Calculated properties

When Cd2AsP [P2_12_12_1, orthorhombic] (temperature: 300) is calculated with Boltzmann equation in r2SCAN+rVV10, the directionally averaged lattice thermal conductivity κL at 300 K from the r2SCAN phonon BTE is 1.64 W/(m K), the minimum principal component of κph(300 K) from the BTE at the r²SCAN level is 1.47 W/(m K), the lattice thermal conductivity anisotropy ratio κ_max/κ_min at 300 K (BTE, r2SCAN) is 1.23, the mean relative spectral width of the phonon modes at 300 K from Boltzmann transport theory at the r²SCAN level is 2.63 % and the fraction of the phonon thermal conductivity carried by interband tunneling at 300 K (r2SCAN BTE) is 7.44 %.